Within r2SCAN+SOC, In substituting for Si (site 3 of 3) in NbSi7C8 (space group P-4m2) (1 in 14) is found to have a density of electronic states g(E) within roughly 0.4 eV on either side of the Fermi level of 0.197 states/eV per atom.
Ta substituting for Ge in Ni2Ge (space group P63/mmc) (25% Ta) was studied in HISS, where its density of electronic states g(E) within roughly 0.4 eV on either side of the Fermi level equals 0.374 states/eV per atom.
In substituting for Si (site 2 of 3) in Y2RuIr3Si4 (space group C222) (1 in 12) was studied in r²SCAN, where its density of electronic states g(E) within roughly 0.4 eV on either side of the Fermi level equals 0.461 states/eV per atom.
Within r²SCAN, a neutral Sb monovacancy (VSb) in SbScSr (space group I4/mmm) (calculated in a cell of 30 atoms) is found to have a density of electronic states g(E) within roughly 0.4 eV on either side of the Fermi level of 1.083 states/eV per atom.
A substitutional C impurity at the O site (CO) (site 3 of 3) in Ba₃KNb₄O₁₂ (space group P4/mmm) (on 1 of 24 sublattice sites) was studied in SCAN+rVV10, where its density of electronic states g(E) within roughly 0.4 eV on either side of the Fermi level equals 0.190 states/eV per atom.
Co₃RuSi₈ (space group Cmmm) (under 4 GPa) was studied in GGA-PBEsol, where its density of electronic states g(E) within roughly 0.4 eV on either side of the Fermi level equals 0.398 states/eV per atom.
Ag₆Ge₅In₂Sn₃Sr₄ (space group Fmm2) was studied in GGA-PBEsol, where its density of electronic states g(E) within roughly 0.4 eV on either side of the Fermi level equals 0.275 states/eV per atom.
A substitutional Cd impurity at the Pd site (CdPd) (next to 7 Au, 3 Cu and 2 Pd) in Au₂CuPd₂ (space group C2/m) (25% Cd substitution) was studied in r²SCAN, where its density of electronic states g(E) within roughly 0.4 eV on either side of the Fermi level equals 0.348 states/eV per atom.
Co₄SnY (space group Cmmm) was studied in GGA-PBEsol, where its density of electronic states g(E) within roughly 0.4 eV on either side of the Fermi level equals 1.367 states/eV per atom, its DOS spin polarization near EF equals -49.00 %, its Hill shear modulus equals 64.41 GPa, its isotropic Young's modulus in the Voigt–Reuss–Hill (VRH) scheme equals 166.0 GPa, its max. Γ phonon freq. (computed cell) equals 300.1 cm^-1 and its largest atomic spin magnetic moment equals 1.222 μB.
Within N12, Al₃LaMn (space group Pm3̄m) is found to have a density of electronic states g(E) within roughly 0.4 eV on either side of the Fermi level of 0.387 states/eV per atom.
Neutral O in an interstitial position (Oᵢ) in CaGe₃Zn₄ (space group P4/mmm) (calculated in a cell of 32 atoms) was studied in BEEF-vdW (remark: doubtful), where its density of electronic states g(E) within roughly 0.4 eV on either side of the Fermi level equals 0.201 states/eV per atom.
Within GGA-PBEsol, CoNbNi₃Rh (space group R3m) (remark: not the ground state) is found to have a density of electronic states g(E) within roughly 0.4 eV on either side of the Fermi level of 1.325 states/eV per atom, a DOS spin polarization near EF of -25.90 %, a Hill shear modulus of 121.8 GPa, an isotropic Young's modulus in the Voigt–Reuss–Hill (VRH) scheme of 312.6 GPa, a max. Γ phonon freq. (computed cell) of 422.0 cm^-1 and a largest atomic spin magnetic moment of 0.920 μB.
Co₂La₆Pd (space group P3̄1m) (P3̄1m chemical order, 67% hetero-pairs) was studied in AM05, where its density of electronic states g(E) within roughly 0.4 eV on either side of the Fermi level equals 1.079 states/eV per atom.
Within HISS, Nb₄NiPd₃Ta₄ (space group I4mm) is found to have a density of electronic states g(E) within roughly 0.4 eV on either side of the Fermi level of 0.606 states/eV per atom and a TaNbPd–TaNbNi mixing energy (P4/nmm endmembers as reference) of 12.11 meV atom⁻¹.
Within GGA-PBEsol, Cd substituting for Ga in LaYGa2 (space group P4/mmm) (1 in 16) is found to have a density of electronic states g(E) within roughly 0.4 eV on either side of the Fermi level of 0.608 states/eV per atom.
A substitutional Hf impurity at the Sn site (HfSn) in Cu₃Sn (space group P6₃/mmc) (on 1 of 6 sublattice sites) was studied in AM05, where its density of electronic states g(E) within roughly 0.4 eV on either side of the Fermi level equals 0.307 states/eV per atom.
A substitutional Sb impurity at the Si site (SbSi) (site 5 of 5) in ordered RuGe₀.₁₂₅Si₀.₈₇₅ (space group P4/mmm) (7.14% Sb substitution) was studied in GGA-PBEsol, where its density of electronic states g(E) within roughly 0.4 eV on either side of the Fermi level equals 0.221 states/eV per atom.
NaAg2PoF (space group P4/mmm) was studied in GGA-PBEsol, where its density of electronic states g(E) within roughly 0.4 eV on either side of the Fermi level equals 0.143 states/eV per atom.
Within mBEEF, Au₄Ba₃Pd₄ (space group I4̄2m) is found to have a density of electronic states g(E) within roughly 0.4 eV on either side of the Fermi level of 0.245 states/eV per atom.
Within r²SCAN, LiNi₂P₂ (space group Fmmm) is found to have a density of electronic states g(E) within roughly 0.4 eV on either side of the Fermi level of 0.491 states/eV per atom.
Hf3Co2Ni2Si5 (space group Pmm2) (at 12 GPa) was studied in vdW-DF3-opt1, where its density of electronic states g(E) within roughly 0.4 eV on either side of the Fermi level equals 0.574 states/eV per atom.
HfInRhRu (space group F4̄3m) was studied in LAK (remark: doubtful), where its density of electronic states g(E) within roughly 0.4 eV on either side of the Fermi level equals 0.165 states/eV per atom.
AlCo₂GaTa₈ (space group P422) (biaxial ε∥ = -2%, (001) plane) was studied in HISS, where its density of electronic states g(E) within roughly 0.4 eV on either side of the Fermi level equals 0.515 states/eV per atom, its energy relative to the unstrained structure equals 19.92 meV atom⁻¹ and its average in-plane stress (σxx + σyy)/2 (tensile > 0) equals -10.20 GPa.
NiPdPt₂Zr₄ (space group P1) (P1 chemical order, 56% hetero-pairs) was studied in HSE, where its density of electronic states g(E) within roughly 0.4 eV on either side of the Fermi level equals 0.598 states/eV per atom.
Neutral Ir on the Ni site (IrNi) in Ga₂Ir₄MgNi (space group P4/mmm) (calculated in a cell of 32 atoms) was studied in r²SCAN, where its density of electronic states g(E) within roughly 0.4 eV on either side of the Fermi level equals 0.431 states/eV per atom, its DOS spin polarization near EF equals -23.58 %, its total magnetic moment per cell equals 6.489 μB and its largest atomic spin magnetic moment equals 1.154 μB.
AgNi₂S₄ (space group P2/m) (biaxial ε∥ = -2.4%, (001) plane) was studied in GGA-PBEsol, where its density of electronic states g(E) within roughly 0.4 eV on either side of the Fermi level equals 0.431 states/eV per atom, its energy relative to the unstrained structure equals 6.808 meV atom⁻¹ and its average in-plane stress (σxx + σyy)/2 (tensile > 0) equals -2.654 GPa.
AuCaGaLa (space group P4/nmm) was studied in r²SCAN, where its density of electronic states g(E) within roughly 0.4 eV on either side of the Fermi level equals 0.694 states/eV per atom.
Ga₂LaPdSi (space group Imm2) was studied in PBEsol+SOC, where its density of electronic states g(E) within roughly 0.4 eV on either side of the Fermi level equals 0.287 states/eV per atom.
Within r²SCAN, a substitutional S impurity at the O site (SO) in CIn₂OY₆ (space group Fm3̄m) (on 1 of 4 sublattice sites) is found to have a density of electronic states g(E) within roughly 0.4 eV on either side of the Fermi level of 0.407 states/eV per atom.
A substitutional K impurity at the Sr site (KSr) in Ba₂Ge₆Sr (space group Immm) (on 1 of 4 sublattice sites) was studied in WC, where its density of electronic states g(E) within roughly 0.4 eV on either side of the Fermi level equals 0.284 states/eV per atom.
Within SCAN+rVV10, Cr₆FePd₅ (space group Immm) is found to have a density of electronic states g(E) within roughly 0.4 eV on either side of the Fermi level of 1.073 states/eV per atom, a DOS spin polarization near EF of 31.86 % and a largest atomic spin magnetic moment of 3.009 μB.
A neutral S monovacancy (VS) (next to 3 Ta) in S₂Se₆Sn₃Ta (space group P3m1) (calculated in a cell of 36 atoms) was studied in r²SCAN, where its density of electronic states g(E) within roughly 0.4 eV on either side of the Fermi level equals 0.191 states/eV per atom.